Simulation summary

| Compound | Symmetry | System | Functional | Remark | Result |
|---|---|---|---|---|---|
| monoclinic MnPdAsO₆ | C2/c | - | r²SCAN+U | - | size of the As NMR quadrupolar coupling CQ 52.8 MHz; highest pure quadrupole resonance frequency of arsenic 26.7 MHz |
| karrooite (MgTi2O5) | Cmcm | Nb on Ti's site | r²SCAN with HSE06 band edges | further charges may be stable | (0/+1) defect level above the top of the valence band 4.04 eV |
| Cu2CdO4 | I41/a | - | r²SCAN + SOC | The undoped crystal's own electrons and holes change the coefficient by 10 μV/K or more up to 10¹⁹ per cm³ at 600 K and up to 10²⁰ at 900 K, and the second set's often at heavier doping and lower temperature too. Those values, of which some even have their sign reversed, hang on the gap, and on giving electrons and holes the same relaxation time. r2SCAN usually makes a gap too narrow. HSE06 gives these bands a gap of 1.76 eV | intrinsic Seebeck coefficient along the a axis at 300 K -616 μV K⁻¹; intrinsic Seebeck coefficient along the a axis at 600 K -394 μV K⁻¹; intrinsic Seebeck coefficient along the a axis at 900 K -307 μV K⁻¹; thermopower S (undoped, c direction, 300 K) 494 μV K⁻¹; thermopower S (undoped, c direction, 600 K) 108 μV K⁻¹; thermopower S (undoped, c direction, 900 K) -39 μV K⁻¹ |
| cubic Nb₃Mo | Fm3̄m | - | anisotropic Eliashberg theory in r²SCAN | - | superconducting transition temperature from anisotropic Eliashberg theory in r2SCAN, including any correction for spin-orbit coupling 6.6 K |
| tetragonal Be₄Si₃P₂Se₃ | P4̄m2 | (001) surface | r²SCAN | - | specific surface energy 0.92 J m⁻² |
| orthorhombic GeClBr | Pnma | - | r²SCAN+rVV10 | - | frequency of the lowest Γ-point optical mode (negative values denote imaginary frequencies) 32.35 cm^-1 |
| monoclinic CaPdAu₁₁ | C2/m | - | r²SCAN | - | N(EF) 0.27 per eV per atom |
| V5Si | Cmmm | (100) surface, 8.1 Å film | MVS | - | electron work function 5.02 eV |
| a-(La₂O₃)₀.₅₈(Al₂O₃)₀.₄₂ | - | - | r²SCAN+rVV10 | a learned potential made the glass | isochoric specific heat capacity from harmonic phonons at 100 K 0.186 J/(g K); isochoric specific heat capacity from harmonic phonons at 150 K 0.269 J/(g K); isochoric specific heat capacity from harmonic phonons at 200 K 0.331 J/(g K); isochoric specific heat capacity from harmonic phonons at 250 K 0.377 J/(g K); isochoric specific heat capacity from harmonic phonons at 300 K 0.411 J/(g K); isochoric specific heat capacity from harmonic phonons at 400 K 0.456 J/(g K) |
| hexagonal Sr₃GaN₃ | P6₃/m | Ga_Sr, in the growth that favours it most | r²SCAN with HSE06 band edges | further charges may be stable | formation energy with the Fermi level at midgap 1.64 eV |
| CaNb2O6 | Pbcn | - | DD-r²SCANH with spin-orbit coupling | - | bandgap difference (lowest direct − fundamental, DD-r2SCANH) 0.08 eV |
| tetragonal Sc₃Ru₂Al | P4/mmm | - | r²SCAN | without LO-TO splitting | highest-frequency Γ mode without LO–TO splitting 328 cm^-1 |
| hexagonal Y2O2S | P-3m1 | at 600 K | r²SCAN | - | lattice thermal conductivity along the a axis 8.1 W m⁻¹ K⁻¹; κ_lat (b axis) 8.1 W m⁻¹ K⁻¹; κL,c 5.9 W m⁻¹ K⁻¹ |
| Pr3RuO7 | Amm2 | - | r²SCAN | - | E_form -2.87 eV/atom |
| Zr2NiPt9 | P4/mmm | - | r²SCAN | - | highest pure quadrupole resonance frequency of nickel 1.85 MHz |
| cubic NdN | Fm3̄m | (100) surface, outermost layer NdN, subsurface NdN | r²SCAN | - | outward shift δz of outer Nd atoms with respect to mid-slab -0.07 Å; outward shift δz of outer N atoms with respect to mid-slab -0.17 Å |